DFT results

Bi3AlS6 (Cmc21) was studied in HSE, where its computed energy gap equals 2.23 eV.
Within r²SCAN, wurtzite ZnO (P63mc) (no spin) is found to have a computed energy gap of 1.23 eV. Experimentally, ZnO (P63mc) has a band gap of 3.37 eV (300 K).
rubidium aluminate (Fd-3m) was studied in HSE, where its computed energy gap equals 5.09 eV.
Mn3SnO8 (R-3m) was studied in HSE, where its computed energy gap equals 3.58 eV.